DFT results

Compound	Space group	Functional	Result
Cs2TiTeS2	Cmcm, No. 63	r2SCAN+rVV10	unit cell volume (24 atoms) 798.5 Å³
MgYZr2C	P4/mmm, No. 123	LDA	conventional cell volume 99.84 Å³; number of atoms in the cell 5
IrCu3Al3	R3m, No. 160	PBEsol	volume of the conventional unit cell (hexagonal axes) 284.0 Å³; number of atoms in the cell 21; volume per atom 13.52 Å³
indium(III) antimonide	-	PET-OMAD-S+D3(BJ) (machine-learned potential)	unit cell volume 266.7 Å³; number of atoms in the cell 8
KCaCrF6	R3, No. 146	r2SCAN+U	unit-cell volume (hexagonal axes, 27 atoms) 425.0 Å³
EuZnTe2	R-3m, No. 166	MACE-MPA-0 (machine-learned potential)	unit cell volume (hexagonal axes) 357.6 Å³; number of formula units Z 3; volume per atom 29.80 Å³
thulium orthoferrite	Pnma, No. 62	revPBE+D3	unit cell volume (Z = 4) 219.6 Å³
Zr2N	R-3m, No. 166	PBEsol	cell volume (hexagonal axes) 143.3 Å³; number of formula units Z 3
SrHgS2	C2/m, No. 12	HSE06	volume of the conventional unit cell (Z = 2) 273.4 Å³
CoCrTeO6	P2_12_12, No. 18	r2SCAN+U+rVV10	unit cell volume (Z = 2) 221.9 Å³
PdNi3Si2	P4mm, No. 99	r²SCAN	cell volume 71.72 Å³; number of formula units Z 1; volume per atom 11.95 Å³
hexagonal PtSn	-	r²SCAN	volume of the conventional unit cell (Z = 2) 81.16 Å³